{"formula": "Nb4C3Sb2", "sg": "P-3m1", "xc": "r2SCAN+rVV10", "density [g/cm³]": 7.57, "cohesive energy [eV/atom]": 6.72, "states at Fermi level [per eV per atom]": 0.412}
{"formula": "AuCuRhLa2", "sg": "P2_1/m", "xc": "r2SCAN", "bulk modulus [GPa]": 67}
{"formula": "InCuSe2 (100)", "sg": "P-4m2", "case": "terminated by InSe over CuSe", "xc": "r2SCAN+rVV10", "work function [eV]": 4.5, "measured": "InCuSe2 (chalcopyrite, I-42d): work function = 5.2 eV"}
{"formula": "Ga3NiLa2", "sg": "Fmmm", "xc": "r2SCAN", "interband ε2 (3 eV)": 8.0, "interband ε2 (5 eV)": 8.4}
{"formula": "chalcopyrite CuGaTe2", "sg": "I-42d", "case": "Te on Ga's site", "xc": "r2SCAN+rVV10 with HSE06 band edges", "zero phonon line (hole capture at charge -1) [eV]": 0.74, "relaxation energy (hole capture at charge -1) [eV]": 0.17, "mean phonon energy (hole capture at charge -1) [meV]": 10, "classical barrier to nonradiative capture (hole capture at charge -1) [eV]": 0.46, "emission peak if radiative (hole capture at charge -1) [eV]": 0.57, "emission width at 300 K (hole capture at charge -1) [eV]": 0.23}
{"formula": "Rh3NiGe4", "sg": "Pm", "xc": "r2SCAN", "shear modulus [GPa]": 77.0, "Young's modulus [GPa]": 200, "Poisson ratio": 0.30, "density [g/cm³]": 9.26, "hydrostatic bulk modulus [GPa]": 165, "universal anisotropy index": 0.63}
{"formula": "AuCo3Ca2", "sg": "R-3m", "xc": "PBEsol", "elastic constant C13 [GPa]": 63.80, "elastic constant C33 [GPa]": 168.5, "elastic constant C44 [GPa]": 47.72, "largest spin moment on one atom [μB]": 1.391, "Poisson's ratio (Hill average)": 0.303, "longitudinal speed of sound in a polycrystal [km/s]": 4.638}
{"formula": "ZrNiBi2O6", "sg": "P2_1/c", "xc": "r2SCAN+U", "energy above hull [meV/atom]": 75, "density [g/cm³]": 8.54, "formation energy with spin-orbit coupling [eV/atom]": -1.913}
{"formula": "Nb5W", "sg": "Cmmm", "xc": "r2SCAN", "elastic constant (C11) [GPa]": 226, "elastic constant (C12) [GPa]": 196, "elastic constant (C13) [GPa]": 158, "elastic constant (C22) [GPa]": 234, "elastic constant (C23) [GPa]": 150, "elastic constant (C33) [GPa]": 276}
{"formula": "TaMnFeSn", "sg": "F-43m", "case": "neutral Mn vacancy, 32-atom cell", "xc": "r2SCAN", "remark": "doubtful", "mean outward shift of the defect site's first shell of neighbours [Å]": -0.083, "largest shift of a host atom [Å]": 0.112}
{"formula": "YBS3", "sg": "P21/c", "case": "at 600 K", "xc": "r2SCAN", "frequency below which heat is carried in 100 nm grains (50%) [cm-1]": 55, "frequency below which heat is carried in 100 nm grains (90%) [cm-1]": 148}
{"formula": "orthorhombic KClO4", "xc": "r2SCAN", "rms displacement at 298 K (K, a) [Å]": 0.151, "rms displacement at 298 K (K, b) [Å]": 0.192, "rms displacement at 298 K (K, c) [Å]": 0.162, "rms displacement at 298 K (Cl, a) [Å]": 0.139, "rms displacement at 298 K (Cl, b) [Å]": 0.152, "rms displacement at 298 K (Cl, c) [Å]": 0.132}
{"formula": "AcHF10B2", "sg": "P2_1/m", "xc": "r2SCAN + SOC", "valence spin splitting [meV]": 0.00, "valence spin splitting coefficient α [eV Å]": 0.00, "conduction spin splitting [meV]": 0.00, "conduction spin splitting coefficient α [eV Å]": 0.00}
{"formula": "WBSe3", "sg": "R-3m", "xc": "r2SCAN+rVV10", "volume [Å³/atom]": 19}
{"formula": "MgMo/amorphous Al2O3 gate stack", "xc": "r2SCAN with HSE06 band edges", "remark": "a learned potential made the glass; doubtful", "hole barrier [eV]": 4.96}
{"formula": "Ca2MnB2O6", "sg": "C2/m", "xc": "r2SCAN+U", "mean spins with what they induce (Mn) [μB]": 5}
{"formula": "Sr2ScAlO5", "sg": "Cmc21", "case": "at 300 K", "xc": "r2SCAN", "median free path (heat carriers) [nm]": 22, "median speed (heat carriers) [km/s]": 2.9, "median lifetime (heat carriers) [ps]": 7.6}
{"formula": "V9O17", "sg": "P1", "xc": "r2SCAN+U", "energy above hull [meV/atom]": 9, "density [g/cm³]": 4.65}
{"formula": "C6H12CaN4O9S2", "sg": "P-1", "xc": "r2SCAN+rVV10", "hole mass (at 32° from a) [m_e]": 16, "hole mass (at 11° from [10−1]) [m_e]": 20}
{"formula": "diamond cubic Si", "case": "oxygen–indium complex (O_i–In_Si)", "xc": "r2SCAN", "transition level above valence band (+1/0) [eV]": -0.08, "transition level above valence band (0/-1) [eV]": 0.17}
{"formula": "YMo2W2Cu3O12", "sg": "C2/m", "xc": "PBEsol", "density of states within about 0.4 eV of the Fermi level [states/eV per atom]": 0.477, "spin polarisation near the Fermi level [%]": 6.81}
{"formula": "stannite SnMnCu2Se4 (103)", "sg": "I-42m", "case": "terminated by half a plane of Mn over Se, from the bulk band edges", "xc": "HSE06", "surface ionization energy [eV]": 5.6}
{"formula": "CoY2C4", "sg": "Ibam", "xc": "r2SCAN", "resistivity times mean free path along worst axis [×10⁻¹⁶ Ω m²]": 46.2, "spin polarisation of current [%]": 47}
{"formula": "C26H30N4O9", "sg": "C2", "xc": "r2SCAN+rVV10", "mean electron effective mass [m_e]": 16.00}